DFT results

Calculations on tetragonal BePt4Pa2Si3 [P-4m2, no. 115] with DFT (r2SCAN) yield a plasma frequency ωp of 2.74 eV, a vF,rms of 3.20 ×10⁵ m/s, a figure of merit ρ0λ of 21.6 ×10⁻¹⁶ Ω m², a lowest free-carrier plasma energy of 1.73 eV, a maximum plasma frequency of 3.12 eV and a product of bulk resistivity and mean free path (ρ0λ) along the optimal axis of 16.6 ×10⁻¹⁶ Ω m².
Calculations on tetragonal Al4Ga3Sr2Si [P-4m2, no. 115] with DFT (r2SCAN) yield a plasma frequency ωp of 4.78 eV, a vF,rms of 9.14 ×10⁵ m/s, a figure of merit ρ0λ of 22.1 ×10⁻¹⁶ Ω m², a lowest free-carrier plasma energy of 1.73 eV, a maximum plasma frequency of 5.72 eV and a product of bulk resistivity and mean free path (ρ0λ) along the optimal axis of 15.9 ×10⁻¹⁶ Ω m².
With DFT (r2SCAN), we obtain for orthorhombic Ga5ZnMg2 [Pbam, no. 55] a plasma frequency ωp of 8.63 eV, a vF,rms of 12.4 ×10⁵ m/s, a figure of merit ρ0λ of 8.60 ×10⁻¹⁶ Ω m², a lowest free-carrier plasma energy of 8.18 eV, a maximum plasma frequency of 9.00 eV and a product of bulk resistivity and mean free path (ρ0λ) along the optimal axis of 7.89 ×10⁻¹⁶ Ω m².
Calculations on orthorhombic AuAg3Pd2 [Cmmm, no. 65] with DFT (r2SCAN) yield a plasma frequency ωp of 6.15 eV, a vF,rms of 8.98 ×10⁵ m/s, a figure of merit ρ0λ of 12.4 ×10⁻¹⁶ Ω m², a lowest free-carrier plasma energy of 5.41 eV, a maximum plasma frequency of 6.65 eV and a product of bulk resistivity and mean free path (ρ0λ) along the optimal axis of 11.1 ×10⁻¹⁶ Ω m².
With DFT (r2SCAN), we obtain for VMoZn4 [F-43m] a plasma frequency ωp of 2.94 eV, a vF,rms of 3.50 ×10⁵ m/s, a figure of merit ρ0λ of 22.1 ×10⁻¹⁶ Ω m² and a spin polarisation of the current of 5 %.
Calculations on orthorhombic GaRh5Ta4 [Pmmm, no. 47] with DFT (r2SCAN) yield a plasma frequency ωp of 5.47 eV, a vF,rms of 5.12 ×10⁵ m/s, a figure of merit ρ0λ of 9.08 ×10⁻¹⁶ Ω m², a lowest free-carrier plasma energy of 3.00 eV, a maximum plasma frequency of 6.71 eV and a product of bulk resistivity and mean free path (ρ0λ) along the optimal axis of 6.03 ×10⁻¹⁶ Ω m².
Calculations on rhombohedral Zn3CuNi4 [R-3m, no. 166] with DFT (r2SCAN) yield a plasma frequency ωp of 5.17 eV, a vF,rms of 4.41 ×10⁵ m/s, a figure of merit ρ0λ of 10.1 ×10⁻¹⁶ Ω m², a lowest free-carrier plasma energy of 5.15 eV, a maximum plasma frequency of 5.19 eV and a product of bulk resistivity and mean free path (ρ0λ) along the optimal axis of 9.98 ×10⁻¹⁶ Ω m².
Calculations on tetragonal Ag2EuCsTe4 [P4mm, no. 99] with r²SCAN+rVV10 yield a plasma frequency ωp of 3.86 eV, a vF,rms of 6.42 ×10⁵ m/s, a figure of merit ρ0λ of 33.6 ×10⁻¹⁶ Ω m², a lowest free-carrier plasma energy of 0.08 eV, a maximum plasma frequency of 4.72 eV and a product of bulk resistivity and mean free path (ρ0λ) along the optimal axis of 22.5 ×10⁻¹⁶ Ω m².
With DFT (r2SCAN), we obtain for orthorhombic Ag2IrSc3 [Cmmm, no. 65] a plasma frequency ωp of 4.18 eV, a vF,rms of 4.58 ×10⁵ m/s, a figure of merit ρ0λ of 13.7 ×10⁻¹⁶ Ω m², a lowest free-carrier plasma energy of 3.90 eV, a maximum plasma frequency of 4.39 eV and a product of bulk resistivity and mean free path (ρ0λ) along the optimal axis of 11.6 ×10⁻¹⁶ Ω m².
Calculations on TlAc4I5 [C2/m] with r²SCAN+rVV10 yield a plasma frequency ωp of 2.43 eV, a vF,rms of 4.52 ×10⁵ m/s, a figure of merit ρ0λ of 38.5 ×10⁻¹⁶ Ω m², a lowest free-carrier plasma energy of 1.18 eV, a maximum plasma frequency of 2.86 eV and a product of bulk resistivity and mean free path (ρ0λ) along the optimal axis of 26.7 ×10⁻¹⁶ Ω m².
Calculations on orthorhombic Zn5Pt5Sr2 [Pmmm, no. 47] with DFT (r2SCAN) yield a plasma frequency ωp of 4.46 eV, a vF,rms of 6.85 ×10⁵ m/s, a figure of merit ρ0λ of 18.6 ×10⁻¹⁶ Ω m², a lowest free-carrier plasma energy of 3.28 eV, a maximum plasma frequency of 5.97 eV and a product of bulk resistivity and mean free path (ρ0λ) along the optimal axis of 11.5 ×10⁻¹⁶ Ω m².
Calculations on monoclinic In3ZrSc [P21/c, no. 14] with DFT (r2SCAN) yield a plasma frequency ωp of 1.95 eV, a vF,rms of 2.37 ×10⁵ m/s, a figure of merit ρ0λ of 33.9 ×10⁻¹⁶ Ω m², a lowest free-carrier plasma energy of 1.77 eV, a maximum plasma frequency of 2.13 eV and a product of bulk resistivity and mean free path (ρ0λ) along the optimal axis of 28.8 ×10⁻¹⁶ Ω m².
Calculations on hexagonal Mg15Sb [P-6m2, no. 187] with DFT (r2SCAN) yield a plasma frequency ωp of 4.55 eV, a vF,rms of 7.00 ×10⁵ m/s, a figure of merit ρ0λ of 17.7 ×10⁻¹⁶ Ω m², a lowest free-carrier plasma energy of 4.39 eV, a maximum plasma frequency of 4.85 eV and a product of bulk resistivity and mean free path (ρ0λ) along the optimal axis of 15.7 ×10⁻¹⁶ Ω m².
Calculations on tetragonal AlNiCaSi2 [I-4m2, no. 119] with DFT (r2SCAN) yield a plasma frequency ωp of 4.32 eV, a vF,rms of 6.90 ×10⁵ m/s, a figure of merit ρ0λ of 18.8 ×10⁻¹⁶ Ω m², a lowest free-carrier plasma energy of 3.57 eV, a maximum plasma frequency of 4.65 eV and a product of bulk resistivity and mean free path (ρ0λ) along the optimal axis of 16.9 ×10⁻¹⁶ Ω m².
With DFT (r2SCAN), we obtain for cubic Rh6La2P [Fm-3m, no. 225] a plasma frequency ωp of 4.12 eV, a vF,rms of 3.47 ×10⁵ m/s, a figure of merit ρ0λ of 11.1 ×10⁻¹⁶ Ω m² and a spin polarisation of the current of -17 %.
Calculations on Y3Zn2Al7 [R-3m] with DFT (r2SCAN) yield a plasma frequency ωp of 3.08 eV, a vF,rms of 5.19 ×10⁵ m/s, a figure of merit ρ0λ of 28.4 ×10⁻¹⁶ Ω m², a lowest free-carrier plasma energy of 3.02 eV, a maximum plasma frequency of 3.19 eV and a product of bulk resistivity and mean free path (ρ0λ) along the optimal axis of 26.2 ×10⁻¹⁶ Ω m².
Calculations on Ag8In2Ga3 [P2/m] with DFT (r2SCAN) yield a plasma frequency ωp of 5.46 eV, a vF,rms of 8.58 ×10⁵ m/s, a figure of merit ρ0λ of 15.2 ×10⁻¹⁶ Ω m², a lowest free-carrier plasma energy of 4.96 eV, a maximum plasma frequency of 5.83 eV and a product of bulk resistivity and mean free path (ρ0λ) along the optimal axis of 12.5 ×10⁻¹⁶ Ω m².
With DFT (r2SCAN), we obtain for orthorhombic Ga5Cu6Zr3 [Immm, no. 71] a plasma frequency ωp of 3.23 eV, a vF,rms of 3.97 ×10⁵ m/s, a figure of merit ρ0λ of 20.8 ×10⁻¹⁶ Ω m², a lowest free-carrier plasma energy of 2.43 eV, a maximum plasma frequency of 4.07 eV and a product of bulk resistivity and mean free path (ρ0λ) along the optimal axis of 12.9 ×10⁻¹⁶ Ω m².
Calculations on MgAgZn2 [I-4m2] with DFT (r2SCAN) yield a plasma frequency ωp of 7.69 eV, a vF,rms of 12.8 ×10⁵ m/s, a figure of merit ρ0λ of 11.0 ×10⁻¹⁶ Ω m², a lowest free-carrier plasma energy of 7.46 eV, a maximum plasma frequency of 7.80 eV and a product of bulk resistivity and mean free path (ρ0λ) along the optimal axis of 10.8 ×10⁻¹⁶ Ω m².
With DFT (r2SCAN), we obtain for tetragonal Mg3Ca5 [P4/mmm, no. 123] a plasma frequency ωp of 4.64 eV, a vF,rms of 5.57 ×10⁵ m/s, a figure of merit ρ0λ of 13.8 ×10⁻¹⁶ Ω m², a lowest free-carrier plasma energy of 4.56 eV, a maximum plasma frequency of 4.68 eV and a product of bulk resistivity and mean free path (ρ0λ) along the optimal axis of 13.7 ×10⁻¹⁶ Ω m².
With DFT (r2SCAN), we obtain for MnNi12Si3 [P4/mmm] a plasma frequency ωp of 2.62 eV, a vF,rms of 2.13 ×10⁵ m/s, a figure of merit ρ0λ of 18.7 ×10⁻¹⁶ Ω m², a lowest free-carrier plasma energy of 2.25 eV, a maximum plasma frequency of 2.79 eV and a product of bulk resistivity and mean free path (ρ0λ) along the optimal axis of 17.1 ×10⁻¹⁶ Ω m².
Calculations on tetragonal Ga4Pd3MgSr2 [P-4m2, no. 115] with DFT (r2SCAN) yield a plasma frequency ωp of 4.96 eV, a vF,rms of 5.85 ×10⁵ m/s, a figure of merit ρ0λ of 12.3 ×10⁻¹⁶ Ω m², a lowest free-carrier plasma energy of 3.96 eV, a maximum plasma frequency of 5.39 eV and a product of bulk resistivity and mean free path (ρ0λ) along the optimal axis of 10.1 ×10⁻¹⁶ Ω m².
Calculations on tetragonal Ga2AuPdBa [P4/nmm, no. 129] with DFT (r2SCAN) yield a plasma frequency ωp of 4.31 eV, a vF,rms of 5.17 ×10⁵ m/s, a figure of merit ρ0λ of 14.9 ×10⁻¹⁶ Ω m², a lowest free-carrier plasma energy of 3.25 eV, a maximum plasma frequency of 4.75 eV and a product of bulk resistivity and mean free path (ρ0λ) along the optimal axis of 12.1 ×10⁻¹⁶ Ω m².
Calculations on tetragonal Ga2Ni2La [P4/nmm, no. 129] with DFT (r2SCAN) yield a plasma frequency ωp of 4.02 eV, a vF,rms of 4.07 ×10⁵ m/s, a figure of merit ρ0λ of 13.0 ×10⁻¹⁶ Ω m², a lowest free-carrier plasma energy of 2.66 eV, a maximum plasma frequency of 4.55 eV and a product of bulk resistivity and mean free path (ρ0λ) along the optimal axis of 10.3 ×10⁻¹⁶ Ω m².